DFT results

r2SCAN+rVV10 gives Ca<sub>5</sub>MnSe<sub>6</sub> (space group No. 12) (at 300 K) a lattice heat conductivity of 4.4 W/m·K, a phonon thermal conductivity of the isotopically pure crystal of 4.4 W/m·K, a lattice contribution to the thermal conductivity with 100 nm grains of 2.9 W/m·K, a lattice heat diffusivity of 2.7 mm²/s, an isochoric heat capacity per unit volume of 1.59 MJ/(m³ K) and an anharmonic phonon linewidth as a percentage of phonon frequency (weighted by heat capacity) of 2.0.
r2SCAN+rVV10 gives MoO<sub>8</sub>P<sub>2</sub> (space group No. 12) (at 300 K) a phononic part of the thermal conductivity for heat flow along the crystallographic a axis of 1.6 W/m·K, a b-direction phonon thermal conductivity k<sub>ph</sub> of 8.0 W/m·K and a LTC along the c-axis of 6.0 W/m·K.